First-principles data

DFT-r2SCAN gives LaCr4Se8 (R-3m) (at 600 K) a median v_g of heat-carrying phonons along the direction of lowest κ of 1.3 km s⁻¹ and a κ-weighted median phonon lifetime for transport along the least conductive direction of 11 ps.
r²SCAN+rVV10 gives Ba3Sc2Bi4 (C2/m, monoclinic) (T = 300 K) a median v_g of heat-carrying phonons along the direction of lowest κ of 0.82 km s⁻¹ and a κ-weighted median phonon lifetime for transport along the least conductive direction of 12 ps.
r²SCAN+rVV10 gives CrGeTe3 (R-3, rhombohedral) (T = 300 K) a median v_g of heat-carrying phonons along the direction of lowest κ of 1.1 km s⁻¹ and a κ-weighted median phonon lifetime for transport along the least conductive direction of 74 ps.
r²SCAN+rVV10 predicts that In2Se3 (Imm2, orthorhombic) (T = 300 K) has a median velocity of phonons carrying heat along the best-conducting direction of 1.3 km s⁻¹ and a κ-weighted median phonon lifetime for transport along the most conductive direction of 12 ps.
DFT-r2SCAN gives BaB2C2 (I4/mcm, tetragonal) (T = 600 K) a median velocity of phonons carrying heat along the best-conducting direction of 6.5 km s⁻¹ and a κ-weighted median phonon lifetime for transport along the most conductive direction of 1.4 ps.
DFT-r2SCAN predicts that Mg(OH)F (Pnma, orthorhombic) (T = 300 K) has a median v_g (heat carriers) of 3.8 km s⁻¹ and a median relaxation time τ of the heat carriers of 4.5 ps.
DFT-r2SCAN predicts that ZnIrAsO6 (P-31c, trigonal) (T = 300 K) has a median v_g of heat-carrying phonons along the direction of lowest κ of 1.8 km s⁻¹ and a κ-weighted median phonon lifetime for transport along the least conductive direction of 11 ps.
DFT-r2SCAN gives ZnIn2O4 (Pnma, orthorhombic) (T = 600 K) a median v_g of heat-carrying phonons along the direction of lowest κ of 1.7 km s⁻¹ and a κ-weighted median phonon lifetime for transport along the least conductive direction of 6.1 ps.
r²SCAN+rVV10 gives CaCuMnTe3 (P21/m) (at 300 K) a median velocity of phonons carrying heat along the best-conducting direction of 1.5 km s⁻¹ and a κ-weighted median phonon lifetime for transport along the most conductive direction of 6.8 ps.
r²SCAN+rVV10 predicts that PtAsS4 (C2/m, monoclinic) (T = 600 K) has a median velocity of phonons carrying heat along the best-conducting direction of 2.6 km s⁻¹ and a κ-weighted median phonon lifetime for transport along the most conductive direction of 5.2 ps.
DFT-r2SCAN predicts that post-perovskite CaSnO3 (T = 600 K) has a median v_g of heat-carrying phonons along the direction of lowest κ of 2.5 km s⁻¹ and a κ-weighted median phonon lifetime for transport along the least conductive direction of 4.3 ps.
DFT-r2SCAN predicts that SrPdIrO6 (P-31c, trigonal) (T = 300 K) has a median velocity of phonons carrying heat along the best-conducting direction of 2.0 km s⁻¹ and a κ-weighted median phonon lifetime for transport along the most conductive direction of 11 ps.